Computed values

## LaPdAg₂ (R3m)
SevenNet-l3i5 (machine-learned potential) results
frequency of the lowest Γ-point optical mode (negative values denote imaginary frequencies): 38.54 cm^-1

## Cd₃ZnTe₄ (R3m)
PET-MAD-S 1.6+D3(BJ) (machine-learned potential) results
frequency of the lowest Γ-point optical mode (negative values denote imaginary frequencies): 22.53 cm^-1
average κL at 300 K: 3.729 W/m-K
κL perpendicular to c at 300 K: 4.070 W/m-K
phonon thermal conductivity along the c-axis at 300 K: 3.047 W/m-K
directionally averaged lattice thermal conductivity at 300 K without isotope scattering: 3.788 W/m-K

## NbRh₃Ga₂ (P4/mmm)
HSE06 hybrid DFT results
frequency of the lowest Γ-point optical mode (negative values denote imaginary frequencies): 97.07 cm^-1

## Ni₃In₂Sb (P6/mmm)
DFT (PBEsol) results
frequency of the lowest Γ-point optical mode (negative values denote imaginary frequencies): 59.93 cm^-1